r²SCAN run on Hf2Pt9Ga (space group P4/mmm) finished: mean Bader charge on hafnium atoms = 2.00 e, mean Bader charge on platinum atoms = -0.55 e, mean Bader charge on gallium atoms = 0.95 e
r2SCAN+U run on K2RhNp3O12 (space group P1) finished: mean Bader charge on potassium atoms = 0.91 e, mean Bader charge on rhodium atoms = 1.78 e, mean Bader charge on neptunium atoms = 2.86 e, mean Bader charge on oxygen atoms = -1.01 e
r²SCAN run on HfMn4In (space group F-43m) finished: mean Bader charge on hafnium atoms = 1.25 e, mean Bader charge on manganese atoms = -0.25 e, mean Bader charge on indium atoms = -0.27 e
r²SCAN run on BaLuHO2 (space group P3_221) finished: mean Bader charge on barium atoms = 1.53 e, mean Bader charge on lutetium atoms = 2.07 e, mean Bader charge on oxygen atoms = -1.44 e, mean Bader charge on hydrogen atoms = -0.71 e
r2SCAN+rVV10 run on C15H9BrClN2O3Re (space group P-1) finished: mean Bader charge on chlorine atoms = -0.24 e
r²SCAN run on MoCr3Pd12 (space group P4/mmm) finished: mean Bader charge on molybdenum atoms = 1.07 e, mean Bader charge on chromium atoms = 1.00 e, mean Bader charge on palladium atoms = -0.34 e
r²SCAN run on Y2Ni5Pt5 (space group Pmmm) finished: mean Bader charge on yttrium atoms = 1.87 e, mean Bader charge on nickel atoms = 0.05 e, mean Bader charge on platinum atoms = -0.80 e
r2SCAN+U+rVV10 run on Cs3Ti2Br9 (space group Cmc2_1) finished: mean Bader charge on cesium atoms = 0.86 e, mean Bader charge on titanium atoms = 1.79 e, mean Bader charge on bromine atoms = -0.68 e
r2SCAN+rVV10 run on acetamide (C2H5NO) (space group R3c) finished: mean Bader charge on carbon atoms = 0.74 e, mean Bader charge on hydrogen atoms = 0.23 e, mean Bader charge on oxygen atoms = -1.28 e, mean Bader charge on nitrogen atoms = -1.37 e
r²SCAN run on MgMn6GaGe5 (space group Cm) finished: mean Bader charge on magnesium atoms = 1.63 e, mean Bader charge on manganese atoms = 0.34 e, mean Bader charge on gallium atoms = -0.22 e, mean Bader charge on germanium atoms = -0.69 e
r²SCAN run on Y3Ir2Al3 (space group Pnma) finished: mean Bader charge on yttrium atoms = 1.62 e, mean Bader charge on iridium atoms = -3.82 e, mean Bader charge on aluminum atoms = 0.92 e
r²SCAN run on VP4 (space group C2/c) finished: mean Bader charge on vanadium atoms = 1.18 e, mean Bader charge on phosphorus atoms = -0.30 e
r2SCAN+rVV10 run on C2H2CuN3 (space group P-1) finished: mean Bader charge on copper atoms = 0.68 e, mean Bader charge on carbon atoms = 1.07 e, mean Bader charge on nitrogen atoms = -1.00 e, mean Bader charge on hydrogen atoms = 0.09 e
r²SCAN run on TiFeCo2Ir2Ga2 (space group P-4m2) finished: mean Bader charge on titanium atoms = 1.51 e, mean Bader charge on iron atoms = 0.63 e, mean Bader charge on cobalt atoms = -0.04 e, mean Bader charge on iridium atoms = -1.50 e, mean Bader charge on gallium atoms = 0.47 e
r2SCAN+rVV10 run on C14H16N2O (space group P-1) finished: mean Bader charge on carbon atoms = 0.20 e, mean Bader charge on hydrogen atoms = 0.07 e, mean Bader charge on oxygen atoms = -1.26 e, mean Bader charge on nitrogen atoms = -1.31 e
r2SCAN+rVV10 run on SrCuSbTe3 (space group P21/m) finished: mean Bader charge on strontium atoms = 1.46 e, mean Bader charge on copper atoms = 0.13 e, mean Bader charge on antimony atoms = 0.74 e, mean Bader charge on tellurium atoms = -0.78 e
r2SCAN+rVV10 run on FrEuCl3 (space group P4/mbm) finished: mean Bader charge on francium atoms = 0.89 e, mean Bader charge on europium atoms = 1.58 e, mean Bader charge on chlorine atoms = -0.82 e
r²SCAN run on InHfF5 (space group P2_1/c) finished: mean Bader charge on indium atoms = 0.94 e, mean Bader charge on hafnium atoms = 2.94 e, mean Bader charge on fluorine atoms = -0.78 e
r2SCAN+rVV10 run on C12H14HgN6S2 (space group P-1) finished: mean Bader charge on mercury atoms = 0.80 e, mean Bader charge on carbon atoms = 0.42 e, mean Bader charge on nitrogen atoms = -1.32 e, mean Bader charge on hydrogen atoms = 0.11 e, mean Bader charge on sulfur atoms = 0.24 e
r²SCAN run on MgHf2O5 (space group Cmcm) finished: mean Bader charge on magnesium atoms = 1.77 e, mean Bader charge on hafnium atoms = 2.70 e, mean Bader charge on oxygen atoms = -1.43 e
r²SCAN run on Hf3Rh2IrGa3 (space group P-62m) finished: mean Bader charge on hafnium atoms = 1.68 e, mean Bader charge on rhodium atoms = -1.67 e, mean Bader charge on iridium atoms = -1.58 e, mean Bader charge on gallium atoms = -0.04 e
r2SCAN+rVV10 run on ordered LiMg0.5Hg0.5I3 (space group R3) finished: mean Bader charge on lithium atoms = 0.90 e, mean Bader charge on magnesium atoms = 1.67 e, mean Bader charge on mercury atoms = 0.48 e, mean Bader charge on iodine atoms = -0.66 e
r²SCAN run on Ba5Ag2Au5 (space group C2/m) finished: mean Bader charge on barium atoms = 1.27 e, mean Bader charge on silver atoms = -0.49 e, mean Bader charge on gold atoms = -1.07 e
r2SCAN+rVV10 run on K2TlRuCl6 (space group P-1) finished: mean Bader charge on potassium atoms = 0.88 e, mean Bader charge on thallium atoms = 0.76 e, mean Bader charge on ruthenium atoms = 1.21 e, mean Bader charge on chlorine atoms = -0.62 e